Compound; Symmetry; Functional; Ead (intact N2, r2SCAN) [eV]
cubic intermetallic Ni7Pt(111) surface; No. 225; r2SCAN; -0.51